First-principles data

Crystal, Symmetry, System, Theory, Remark, Result
NaCrPu2N4, Cmcm, -, DFT (r2SCAN), -, electronic density of states N(E_F) with SO coupling 0.42 per eV per atom
orthorhombic Ca2ZnBi2, Ibam, -, hybrid DFT (HSE06), -, calculated E_g^SOC 0.00 eV
tetragonal LaBiO2Te, I4mm, -, hybrid DFT (HSE06), -, calculated VBM–CBM gap 1.41 eV
tetragonal ordered Hg0.5Zn0.5S, P-4m2, "antisite S on the Hg sublattice, defect formation energy minimized over growth conditions", r2SCAN with HSE06 band edges, -, E_form (E_F at midgap) 1.51 eV
rhombohedral Li2Tl2NiF6, R-3m, -, r2SCAN+U, -, E_above_hull 75 meV per atom; ρ 6.26 g cm⁻³; formation energy E_f calculated with spin–orbit coupling (SOC) -2.388 eV atom⁻¹
"a-Si0.278C0.722:H (21 at.% H, ρ = 2.175 g/cm³)", -, -, r2SCAN+rVV10, a learned potential made the glass, system pressure 0.3 GPa
monoclinic BaEu2Cu6Al3, C2/m, +3.6% biaxial (010) strain at constant perpendicular cell length, HSE12s, -, net magnetization 1.27 μB/atom
film of cubic AcH2 (110) on tetragonal ZnGeAs2 (101), -, -, r2SCAN+rVV10, -, minimum atom–atom distance between film and substrate 1.79 Å; dipole potential step across the interface -2.41 eV
hexagonal CaB2C6, P6/mmm, -, DFT (r2SCAN), -, mean atomic volume 11.5 Å^3/atom
kesterite Ag2ZnGeS4, -, "(112) surface, top layer S, then Ag2ZnGe, from the bulk band edges", DFT (r2SCAN), -, surface EA 5.57 eV
triclinic TlRe3S4Cl2, P-1, -, DFT (r2SCAN), -, r2SCAN band gap before spin-orbit correction 1.89 eV
BiInTe, Pnma, at 600 K, r2SCAN+rVV10, -, phonon thermal conductivity (κ_ph) 1.1 W m-1 K-1; lattice thermal conductivity without isotope scattering 1.1 W m-1 K-1; lattice thermal conductivity at a grain size of 100 nm 0.83 W m-1 K-1; thermal diffusivity due to phonons 0.94 mm²/s; volumetric heat capacity at constant volume 1.19 MJ/(m³ K); heat-capacity-weighted anharmonic linewidth-to-frequency ratio in percent 2.7
TlBa2O3Br, P4/nmm, -, DFT (r2SCAN), -, average Bader volume per Tl atom 15.9 Å^3; average Bader volume per Ba atom 25.0 Å^3; average Bader volume per Br atom 35.5 Å^3; average Bader volume per O atom 15.6 Å^3
Sr2CuTe2F2, P-4m2, -, DFT (r2SCAN), -, wavelength of the dip in R(λ) 720 nm; reflectivity at the dip 1 %
trigonal SrTiTeO6, P312, -, DFT (r2SCAN), signs depend on the cell's orientation, linear electro-optic coefficient r22 -4.17 pm/V; linear electro-optic coefficient r41 0.78 pm/V
HfTaNb6, Amm2, "Mn substituting for Ta, 16.7% Mn", DFT (r2SCAN), -, cell length a 4.616 Å; lattice parameter b 6.702 Å; lattice constant c 9.480 Å; ⟨d⟩ from the doped site to its 14 NNs 3.010 Å; volume change per atom -0.975 %